Calculated properties

BiCu3Ni4O12 (space group Im-3)
functional: r2SCAN+U
ΔE_hull: 56 meV/atom
density of states at the Fermi level: 0.18 per eV per atom
band value of the electronic specific heat coefficient: 8.4 mJ/(mol K²)
crystal density: 7.25 g/cm³
energy of formation including the spin-orbit interaction: -0.841 eV/atom